Crystal & Space group & Functional & net spin moment [μ_B/atom] \\
\hline
CoNb2O3 & No. 123 & DFT (PBEsol) & 0.00 \\
Ba2F2O2 & No. 12 & DFT (r2SCAN) & 0.00 \\
VMnPd2 & P4/mmm & DFT (r2SCAN) & 0.42 \\
Co2GeS4 & No. 227 & DFT (r2SCAN) & 0.27 \\
NbSn2 & No. 70 & DFT (r2SCAN) & 0.00 \\
Ga4Pt & No. 229 & revTPSS & 0.00 \\
Ba2LaO6W & No. 14 & r2SCAN+U & 0.10 \\
CoGa2Mn3V2 & No. 160 & DFT (r2SCAN) & 0.96 \\